Computed values

r²SCAN+rVV10 predicts that InHg2NaTe4 (space group I-42m) has a net magnetic moment of 0.00 μB per formula unit.